Computed values

Formula  Symmetry  Functional  Result
LiGaS2  I-42d  r²SCAN  volume of the unit cell 319.6 Å³; number of atoms in the cell 16
Ta3Nb  Fm-3m  GGA-PBEsol  unit cell volume (16 atoms) 282.0 Å³
BaCdBiCl  P4/nmm  GGA-PBEsol  unit cell volume 239.1 Å³; number of formula units Z 2
AgZn2GaS4  Fmm2  MACE-MPA-0 (machine-learned potential)  cell volume (Z = 4) 678.7 Å³
KLaTi2O6  P4/mmm  LDA  volume of the unit cell 114.9 Å³; number of formula units Z 1
AlB2-type MgB2  P6/mmm  GGA-PBEsol  cell volume V 28.45 Å³; number of atoms in the cell 3
TaCoGe  F-43m  r²SCAN  unit-cell volume (12 atoms) 181.7 Å³; volume per atom 15.14 Å³
Hf2Zr3N4  P-3m1  MACE-MPA-0 (machine-learned potential)  unit cell volume 119.5 Å³; number of atoms in the cell 9